Calculated properties

HfAg3 in Pmmn, start: r²SCAN
functional: G₀W₀@r2SCAN
G0W0 quasiparticle lifetime of electrons 2 eV above the Fermi level: 5.0 fs
electron λ_inel (2 eV, G₀W₀): 1.19 nm
τh at 2 eV (G₀W₀): 5.6 fs
hot-hole inelastic mean free path λh at 2 eV from one-shot GW: 3.3 nm
electron λ_inel (5 eV, G₀W₀): 0.6 nm

AgBi3 in Imm2
functional: G₀W₀@r2SCAN
G0W0 quasiparticle lifetime of electrons 2 eV above the Fermi level: 8.8 fs
electron λ_inel (2 eV, G₀W₀): 7.1 nm
electron λ_inel (5 eV, G₀W₀): 2.0 nm
τh at 2 eV (G₀W₀): 7.6 fs
hot-hole inelastic mean free path λh at 2 eV from one-shot GW: 5.4 nm